Task: estimate the r²SCAN result for ZnGa2GeP4 [I-42m].
Answer: cell volume 641.9 Å³ and number of formula units Z 4

Q: What does LDA give for tetragonal Pt2 Si1 [I4/mmm, no. 139]?
A: The volume of the conventional unit cell is 90.06 Å³ and the number of atoms in the cell is 6.